Simulation summary

Compound & Space group & Method & Remark & Result \\
\hline
amorphous Se7Sn15Te78 & - & r2SCAN+rVV10 & a learned potential made the glass & S_vib at T = 300 K 6.17 k_B per atom; energy of zero-point motion 16.4 meV/atom \\
Ni2SnSb & P-6m2 & PBEsol+DMFT & - & electronic heat capacity coefficient 5.572 mJ/(mol K²) \\
La2PtSi & Amm2 & r2SCAN meta-GGA & - & energy above the ground-state hull 25 meV/atom; atomisation energy per atom 5.57 eV/atom; density of states at the Fermi level 0.45 per eV per atom; unrenormalized Sommerfeld coefficient γ0 4.28 mJ/(mol K²); ρ 8.02 g/cm3; DFT+SOC formation energy -1.012 eV/atom \\
SrCu2Ga3 & Cmcm & r2SCAN meta-GGA & - & energy above the ground-state hull 0.0 meV/atom; atomisation energy per atom 3.39 eV/atom; density of states at the Fermi level 0.18 per eV per atom; unrenormalized Sommerfeld coefficient γ0 2.58 mJ/(mol K²); ρ 6.57 g/cm3 \\
SrGe2P2 & P42mc & r2SCAN meta-GGA & - & phonon contribution to the entropy (T = 50 K) 19.5 J/(mol K); phonon contribution to the entropy (T = 100 K) 57.0 J/(mol K); phonon contribution to the entropy (T = 200 K) 118.5 J/(mol K); phonon contribution to the entropy (T = 298 K) 162.0 J/(mol K); phonon contribution to the entropy (T = 600 K) 245.0 J/(mol K); phonon contribution to the entropy (T = 1000 K) 308.0 J/(mol K) \\
Nb2RuB2 & P4/mnc & r2SCAN meta-GGA & - & phonon contribution to the entropy (T = 50 K) 3.5 J/(mol K); phonon contribution to the entropy (T = 100 K) 22.0 J/(mol K); phonon contribution to the entropy (T = 200 K) 65.0 J/(mol K); phonon contribution to the entropy (T = 298 K) 101.0 J/(mol K); phonon contribution to the entropy (T = 600 K) 177.5 J/(mol K); phonon contribution to the entropy (T = 1000 K) 238.5 J/(mol K) \\
Mn2VO3(PO4) & Cm & r2SCAN+U & - & phonon contribution to the entropy (T = 50 K) 13 J/(mol K); phonon contribution to the entropy (T = 100 K) 53 J/(mol K); phonon contribution to the entropy (T = 200 K) 135 J/(mol K); phonon contribution to the entropy (T = 298 K) 206 J/(mol K); phonon contribution to the entropy (T = 600 K) 361 J/(mol K); phonon contribution to the entropy (T = 1000 K) 492 J/(mol K) \\
amorphous Ti39Si37Hf24 oxide & - & r2SCAN+rVV10 & a learned potential made the glass & S_vib at T = 300 K 2.02 k_B per atom; energy of zero-point motion 84.3 meV/atom \\
amorphous Ge33S30Se37 & - & r2SCAN+rVV10 & a learned potential made the glass & S_vib at T = 300 K 4.26 k_B per atom; energy of zero-point motion 35.0 meV/atom \\
MgAgP & P4/nmm & PET-OMAD-S (machine-learned potential) & - & lowest q = 0 optical phonon frequency ν_opt (minus sign if imaginary) 65.62 cm-1; direction-averaged CLTE at 300 K 23.81 ppm/°C; CTE perpendicular to c at 300 K 37.51 ppm/°C; CTE ∥ c at 300 K -3.603 ppm/°C; Grüneisen coefficient at a temperature of 300 K 2.716; heat capacity at constant pressure (300 K) 74.46 J/(mol K) \\
VRhPd & I4mm & r2SCAN meta-GGA & - & energy above the ground-state hull 67 meV/atom; atomisation energy per atom 5.04 eV/atom; density of states at the Fermi level 0.72 per eV per atom; unrenormalized Sommerfeld coefficient γ0 5.07 mJ/(mol K²); ρ 10.27 g/cm3 \\
TaRuPt4 & F-43m & PBEsol+DMFT & - & electronic heat capacity coefficient 28.044 mJ/(mol K²) \\